Compound  Symmetry  Case  Theory  AMSET thermopower at 600 K for 10¹⁹ cm⁻³ hole doping [uV/K]  (S²σ)_max for hole doping (AMSET, T = 600 K) [μW/(cm K²)]  Maximum p-type power factor along the best axis at 600 K from AMSET [μW/(cm K²)]  AMSET p-type PF_best/PF_worst at 600 K and the optimal doping for the best axis  Peak p-type ZT at 600 K with an assumed lattice thermal conductivity
Ga2SiTe  I-42d, No. 122  temperature: 600, bands: hse06, carriers: holes, doping: 19  AMSET without the carriers' screening of phonons (r2SCAN's bands fitted to HSE06's, with spin-orbit coupling)  331  30.6  31.7  1.1  0.93